formula; symmetry; method; remark; result
Co2ZnB; No. 12; GGA-PBEsol; -; "largest atomic magnetic moment 0.54 μ_B; saturation magnetisation μ_0M_s 0.00 T; unsigned degree of spin polarisation at EF 0.00 %; energy change from FM to the most stable non-FM ordering -5 meV per magnetic atom"
Hf4TiPo2; No. 139; r²SCAN+D4; the magnetic order is undecided; "largest atomic magnetic moment 0.48 μ_B; saturation magnetisation μ_0M_s 0.00 T; unsigned degree of spin polarisation at EF 0.00 %; energy change from FM to the most stable non-FM ordering -3.7 meV per magnetic atom"
Mo5O12; Pbcn; r²SCAN+U; -; "largest atomic magnetic moment 1.62 μ_B; saturation magnetisation μ_0M_s 0.00 T; energy change from FM to the most stable non-FM ordering -27 meV per magnetic atom"
TiNiPd6Te; No. 139; r2SCAN meta-GGA; the magnetic order is undecided; "largest atomic magnetic moment 1.25 μ_B; saturation magnetisation μ_0M_s 0.11 T; unsigned degree of spin polarisation at EF 49 %; energy change from FM to the most stable non-FM ordering 2 meV per magnetic atom"
Y4ZnN3; No. 194; r2SCAN meta-GGA; the magnetic order is undecided; "largest atomic magnetic moment 0.11 μ_B; saturation magnetisation μ_0M_s 0.05 T; unsigned degree of spin polarisation at EF 28 %"
TiSiS; No. 139; r2SCAN meta-GGA; the magnetic order is undecided; "largest atomic magnetic moment 0.22 μ_B; saturation magnetisation μ_0M_s 0.06 T; energy change from FM to the most stable non-FM ordering 1 meV per magnetic atom"
Sc4FeAl3; No. 229; r2SCAN meta-GGA; -; "largest atomic magnetic moment 2.21 μ_B; saturation magnetisation μ_0M_s 0.04 T; unsigned degree of spin polarisation at EF 50 %; energy change from FM to the most stable non-FM ordering 24 meV per magnetic atom"
SrFe2O6; No. 162; r²SCAN+U; -; "largest atomic magnetic moment 2.64 μ_B; saturation magnetisation μ_0M_s 0.00 T; energy change from FM to the most stable non-FM ordering -89 meV per magnetic atom"